| Formula | Space group | Functional | Result |
|---|---|---|---|
| RbKTeF6 | #143 | DFT-r2SCAN | abs(C_Q) for K 3.47 MHz; max. NQR freq. (K) 1.74 MHz; tellurium electric field gradient (V_zz) -21.9 ×10²¹ V/m²; Te quadrupolar asymmetry parameter η_Q 0.00 |
| CaGaN | #129 | HSE06 + spin-orbit coupling | 300 K thermoelectric power (TEP) without doping -3 μV K⁻¹; 600 K thermoelectric power (TEP) without doping -8 μV K⁻¹; 900 K thermoelectric power (TEP) without doping -12 μV K⁻¹ |
| Ba5OS4 | #79 | DFT-HSE06 | computed minimum vertical gap between the valence and conduction bands 3.31 eV; computed E_g (with SOC) 3.19 eV |
| Ca2CoTiO6 | #14 | r2SCAN+U | average phonon frequency of the Ca atoms 210 cm⁻¹; average phonon frequency of the Co atoms 343 cm⁻¹; average phonon frequency of the Ti atoms 282 cm⁻¹; average phonon frequency of the O atoms 414 cm⁻¹ |